EuSn3 (Pm-3m): calculated and measured properties

Formation energy. In the lab it is -50.48 kcal/mol, or -0.5473 eV/atom (formation enthalpy, AuCu3 type). Calculations give -0.509 eV/atom with DFT-PBE and -0.474 eV/atom with DFT (r2SCAN).